DFT results

Crystal; Symmetry; System; Method; Remark; Calculated ε(lowest unoccupied) − ε(highest occupied) [eV]
LaAs5; P21/m; neutral La vacancy, 36-atom cell; mBEEF; -; 0.000
elpasolite UNaCs2Cl6; -; bromine replacing chlorine, on 1 of 18 sublattice sites; M08-HX; doubtful; 4.520